DFT results

* CaCdTe2 (I-42d, tetragonal): r²SCAN+rVV10 unit cell volume 623.4 Å³, number of formula units Z 4
* Ba3HfSn2O9 (P4/mmm): PBE unit cell volume (15 atoms) 221.0 Å³
* Zr3TiN2 (Pm, monoclinic): PBE unit cell volume 91.10 Å³, number of atoms in the cell 6
* strontium iron niobate (Sr2FeNbO6) (P21/c, monoclinic): r²SCAN+rVV10 (remark: not the ground state) unit cell volume (Z = 2) 248.1 Å³